Task: estimate the PBEsol result for trigonal MgCdHgTe<sub>3</sub> in P3m1, #156.
Answer: lowest zone-center optical phonon frequency (negative if imaginary) 20.95 cm⁻¹, orientation-averaged phonon thermal conductivity at 300 K 1.940 W/mK, lattice thermal conductivity κ<sub>⊥</sub> (normal to c) at 300 K 2.186 W/mK, κ<sub>L</sub> along the c axis at 300 K 1.446 W/mK and direction-averaged lattice contribution to the thermal conductivity at 300 K with every element isotopically pure 1.958 W/mK

Q: What does PET-MAD-S 1.6 (machine-learned potential) give for rhombohedral Zr<sub>3</sub>N<sub>2</sub> in R-3m, #166?
A: The lowest zone-center optical phonon frequency (negative if imaginary) is 118.0 cm⁻¹.

Q: What does HSE06 give for tetragonal SrScSb in I4/mmm, #139?
A: The lowest zone-center optical phonon frequency (negative if imaginary) is 74.10 cm⁻¹.

Q: What does PBEsol give for Ta5V in P4/mmm (-1.5% uniaxial strain along [110])?
A: The lowest zone-center optical phonon frequency (negative if imaginary) is 55.27 cm⁻¹.

Task: estimate the LDA result for trigonal Sn<sub>3</sub>Ge<sub>8</sub>Si in P3m1, #156.
Answer: lowest zone-center optical phonon frequency (negative if imaginary) 34.28 cm⁻¹

Q: What does HSE06 give for rhombohedral HgAl<sub>4</sub>Sb<sub>4</sub>S in R3m, #160?
A: The lowest zone-center optical phonon frequency (negative if imaginary) is 23.24 cm⁻¹.

Q: What does r2SCAN give for VTl2F4 in I4/mmm?
A: The lowest zone-center optical phonon frequency (negative if imaginary) is 35.19 cm⁻¹.

Task: estimate the HSE06 result for monoclinic Zn<sub>2</sub>Cd<sub>2</sub>SeTe<sub>3</sub> in C2, #5 (on the lattice of Zn2Cd2STe3).
Answer: lowest zone-center optical phonon frequency (negative if imaginary) 43.50 cm⁻¹